ZrCuInAl in Pmmm | r2SCAN | unit cell volume (Z = 1): 71.12 Å³
cubic ZnPdSc2 in Fm-3m, cubic | r2SCAN | conventional cell volume (Z = 4): 291.5 Å³